1. C24H30N6O6S2 (space group P-1): r²SCAN+rVV10 E_form -0.29 eV per atom
2. CuAsF5 (space group P-1): r²SCAN+rVV10 E_form -2.07 eV per atom
3. EuPt2InSi (space group P4/nmm): r2SCAN E_form -0.99 eV per atom
4. AgCuGa2Se4 (space group I-4): r2SCAN E_form -0.55 eV per atom
5. PbCe4S8 (space group C2/m): r²SCAN+rVV10 E_form -1.85 eV per atom
6. ordered ZrTa0.5Nb2.5S6 (space group P1): vdW-DF-C09 (remark: doubtful: it includes the strain energy of another functional's geometry) E_form -1.42 eV per atom
7. thenardite-type cadmium orthosilicate: r²SCANh E_form -2.09 eV per atom
8. NpPd2Si2 (space group I4/mmm): PET-OMat-S (machine-learned potential) (remark: not the ground state) E_form -0.63 eV per atom
9. Mg4IrPtAl2 (space group P-6m2): vdW-DF-cx (remark: doubtful: it includes the strain energy of another functional's geometry) E_form -0.56 eV per atom
10. ordered NbS0.5Se0.5Te (space group P3m1): revTPSS (remark: doubtful: it includes the strain energy of another functional's geometry) E_form -0.70 eV per atom
11. K2ThIBr5 (space group Cm): r²SCAN+D3(BJ) E_form -2.11 eV per atom
12. ZrNF (zirconium nitride fluoride) (space group P21/c): HSE06 E_form -2.71 eV per atom